First-principles data

With r2SCAN, we obtain for cubic Mn₂FeGa (F-43m, #216) (-1% equibiaxial strain in (001)) a lowest zone-center optical phonon frequency (negative if imaginary) of 193.1 cm-1.

Calculations on tetragonal Zr₂Fe₅GaB₂ (P4/mbm, #127) with r2SCAN yield an atomic volume of 12.3 Å^3/atom.

Calculations on orthorhombic Am(BH₄)₂ (Fdd2, #43) with r2SCAN yield a fully spin-polarised energy range at the top of the valence band of 4.48 eV and a spin splitting between the conduction band edges of 0.64 eV.

With PET-OMat-S (machine-learned potential), we obtain for cubic Mo₇Al (Fm-3m, #225) an elastic stiffness constant C11 of 157.1 GPa, an elastic stiffness constant C12 of 221.3 GPa and an elastic stiffness constant C44 of 49.16 GPa.

With r2SCAN, we obtain for monoclinic Cd₂B₉N₉ (P2/m, #10) a mass density of 3.32 g cm⁻³, an E_hull (compound itself excluded from the hull) of 29 meV/atom, an E_coh of 6.26 eV atom⁻¹ and a density of states at the Fermi level of 0.04 per eV per atom.

Calculations on p-type carriers in sphene (calcium titanium silicate) (C2/c, #15) with r2SCAN with spin–orbit coupling yield a thermoelectric power (TEP) at 300 K with doping of 1e+18 per cubic centimetre of 725 μV/K, a thermoelectric power (TEP) at 300 K with doping of 1e+19 per cubic centimetre of 526 μV/K, a thermoelectric power (TEP) at 300 K with doping of 1e+20 per cubic centimetre of 330 μV/K and a thermoelectric power (TEP) at 300 K with doping of 1e+21 per cubic centimetre of 148 μV/K.

With r2SCAN+rVV10, we obtain for Sn3SbTe4 (I4/mmm) a reflection dip wavelength λ_dip of 500 nm and a reflectance at the dip minimum of 72 %.

With r2SCAN+rVV10, we obtain for LaSeF (Pnma) a mean Bader charge on lanthanum atoms of 2.08 e, a mean Bader charge on selenium atoms of -1.27 e and a mean Bader charge on fluorine atoms of -0.81 e.

With r2SCAN, we obtain for orthorhombic SrZnIn₂ (Cmcm, #63) (remark: metallic, and in good metals electrons carry most of the heat) a bulk modulus divided by modulus of rigidity of 1.60, a P-wave velocity V_P of 3.68 km s⁻¹, a shear-wave speed c_s of 2.15 km s⁻¹, an average sound velocity of 2.38 km s⁻¹, a Debye characteristic temperature of 238 K and a κ_L,min of 0.50 W/mK.

With r2SCAN, we obtain for monoclinic K₃Ca(PO₄)₂ (C2/m, #12) a calcium electric field gradient (V_zz) of 0.95 ×10²¹ V/m², an EFG asymmetry (Ca) of 0.61, a magnitude of C_Q(Ca) of 0.936 MHz, a max. NQR freq. (Ca) of 0.193 MHz, a phosphorus electric field gradient (V_zz) of 0.69 ×10²¹ V/m² and an EFG asymmetry (P) of 0.14.

Calculations on the SnS₂/WSe₂ vdW heterojunction with HSE06 with r2SCAN's spin-orbit shift yield a calculated E_g(WSe₂) of 1.72 eV and a calculated E_g(SnS₂) of 2.46 eV.

Calculations on cubic Rb₂KMoF₆ (Fm-3m, #225) with r2SCAN+U yield an average electron effective mass of 0.53 m₀.

With r2SCAN, we obtain for cubic hafnium pyrovanadate (Pa-3, #205) a F_vib(50 K) of 72 meV/atom, a F_vib(100 K) of 69 meV/atom, a F_vib(200 K) of 58 meV/atom, a F_vib(298 K) of 38 meV/atom, a F_vib(600 K) of -55 meV/atom and a F_vib(1000 K) of -233 meV/atom.

Calculations on monoclinic Ag₃Cl₂F₃ (Cm, #8) with r2SCAN yield an electron occupation of the 4d subshell per silver atom of 9.6, an occupied Ag 4d band centre relative to E_F of -2.68 eV, an electron occupation of the 3p subshell per chlorine atom of 5.4, an occupied Cl 3p band centre relative to E_F of -3.25 eV, an electron occupation of the 2p subshell per fluorine atom of 5.7 and an occupied F 2p band centre relative to E_F of -3.68 eV.

With r2SCAN+U, we obtain for triclinic Ca₈Cr₃RhV₄O₂₄ (P-1, #2) a shear modulus μ of 103 GPa and an E-modulus of 261 GPa.

With r2SCAN+rVV10, we obtain for trigonal BSeF (P3m1, #156) (300 K) a lattice contribution to thermal conductivity in the isotopically pure limit of 17 W/mK, a lattice thermal diffusivity of 8.4 mm²/s and a constant-volume volumetric heat capacity ρc_v of 1.94 MJ/(m³ K).

With r2SCAN+rVV10, we obtain for monoclinic Y₆Sn₂SbSe₃ (C2/m, #12) an average Bader volume of Y of 16.7 Å^3, an average Bader volume of Sn of 40.4 Å^3, an average Bader volume of Sb of 40.2 Å^3 and an average Bader volume of Se of 33.9 Å^3.

With r2SCAN+rVV10, we obtain for the (11-24) surface of Pb3Bi2Te6 (P3112) a surface energy γ of 0.35 J m-2.

With r2SCAN+rVV10, we obtain for monoclinic K₃AsBr₆ (P2₁/c, #14) an average electron effective mass of 2.00 m₀.

Calculations on tetragonal Ca₂AuPd (P4/mmm, #123) with PBEsol yield an atomic volume of 21.9 Å^3/atom.

Calculations on Mg3MoPt12 (P4/mmm) with r2SCAN yield an electron occupation of the 4d subshell per molybdenum atom of 5.1, an occupied Mo 4d band centre relative to E_F of -3.59 eV, an electron occupation of the 5d subshell per platinum atom of 9.0 and an occupied Pt 5d band centre relative to E_F of -3.51 eV.

With r2SCAN+rVV10, we obtain for a-Al–Mg–Si–Zr–O–N (13.3 at.% Al, 12.4 at.% Mg, 12 at.% Si, 6.6 at.% Zr, 27.8 at.% O and 27.8 at.% N) (remark: a learned potential made the glass) a clamped-ion relative permittivity of 3.81 and a static relative permittivity of 11.8.

With r2SCAN, we obtain for cubic Na₄Ga₃Ge₃O₁₂Cl (P-43n, #218) a bulk modulus B of 56 GPa.

Calculations on ZnGeF6 (P-31c) with r2SCAN with spin–orbit coupling yield a spin splitting ΔE_VB of 0.00 meV, a spin-splitting parameter α of the valence band of 0.00 eV Å, a conduction-band spin splitting of 0.00 meV and a spin-splitting strength α in the conduction band of 0.00 eV Å.